Y₂Zr₂TcH₆ [I4/mmm] | DFT-r2SCAN | cell volume (Z = 2): 263.6 Å³